| formula | symmetry | method | remark | result |
|---|---|---|---|---|
| Mn3Rh3Sn2 | P4mm | PET-OMat-S (machine-learned potential) | - | conventional cell volume (Z = 1) 124.0 Å³; volume per atom 15.50 Å³ |
| Ga3AlP3Sb | Amm2 | GFN1-xTB (tight binding) | - | conventional cell volume 373.7 Å³; number of atoms in the cell 16 |
| GaAlN2 | P3m1 | DFT-LDA | - | conventional cell volume 42.77 Å³; number of atoms in the cell 4; volume per atom 10.69 Å³ |
| Mn3Si | Fm-3m | GGA-PBEsol | doubtful | conventional cell volume (Z = 4) 172.5 Å³ |
| ZrCu4Zn | F-43m | HSE12 | - | conventional cell volume (24 atoms) 333.8 Å³ |
| TiPtCu2 | P4/mmm | PET-OMat-S (machine-learned potential) | - | conventional cell volume 55.95 Å³; number of atoms in the cell 4 |
| Na4LiCe3O8 | R-3m | r2SCAN+U | - | conventional cell volume (hexagonal axes) 684.5 Å³; number of atoms in the cell 48 |
| KInBr2 | P21/m | r2SCAN+rVV10 | - | conventional cell volume 331.2 Å³; number of formula units Z 2; volume per atom 41.40 Å³ |